Q: What does r2SCAN+rVV10 give for C9H15NO7 in P21?
A: The field gradient Vzz (N) is 2.30 ×10²¹ V/m², the field gradient's asymmetry (N) is 0.53, the quadrupole coupling size (N) is 1.14 MHz and the highest NQR line (N) is 1.00 MHz.

Q: What does r²SCAN give for IrSc3O6 in R-3?
A: The hole mass (in the ab plane) is 3.5 m_e and the hole mass (along c) is 4.8 m_e.

Q: What does r²SCAN give for Sc2GeTe in R-3m?
A: The net moment is 0.00 μB per atom.

Q: What does r2SCAN+rVV10 give for the (101) facet of chalcopyrite-type SnZnSb2 (a half-occupied layer of Sb termination above Zn, from the bulk band edges)?
A: The surface ionization energy is 4.35 eV.